First-principles data

Mg2CuZn in Cmcm was studied in r2SCAN, where its ΔE_hull equals 23 meV per atom, its cohesive energy Ec equals 2.33 eV per atom, its DOS at the Fermi level equals 0.23 per eV per atom, its γ_band equals 2.20 mJ/(mol K²) and its mass per unit volume equals 4.46 g/cm³.
LaZnGa6 in P4/mmm was studied in r2SCAN, where its ΔE_hull equals 0.0 meV per atom, its cohesive energy Ec equals 3.18 eV per atom, its DOS at the Fermi level equals 0.29 per eV per atom, its γ_band equals 5.52 mJ/(mol K²) and its mass per unit volume equals 6.65 g/cm³.
TaNb2VN in P4/mmm was studied in r2SCAN, where its ΔE_hull equals 73 meV per atom, its cohesive energy Ec equals 6.66 eV per atom, its DOS at the Fermi level equals 0.41 per eV per atom, its γ_band equals 4.85 mJ/(mol K²), its mass per unit volume equals 9.78 g/cm³ and its E_form (SOC) equals -0.610 eV per atom.
Hf2Al3Ge2 in C2/m was studied in r2SCAN, where its ΔE_hull equals 99 meV per atom, its cohesive energy Ec equals 4.83 eV per atom, its DOS at the Fermi level equals 0.37 per eV per atom, its γ_band equals 6.16 mJ/(mol K²), its mass per unit volume equals 8.04 g/cm³ and its E_form (SOC) equals -0.366 eV per atom.